{"formula": "AuNiB", "sg": "Pmn21", "xc": "PBE", "unit cell volume (Z = 2) [Å³]": 73.65, "volume per atom [Å³]": 12.28}
{"formula": "LaHfNO2", "sg": "I212121", "xc": "SevenNet-l3i5+D3(BJ) (machine-learned potential)", "unit-cell volume [Å³]": 276.1, "number of atoms in the cell": 20}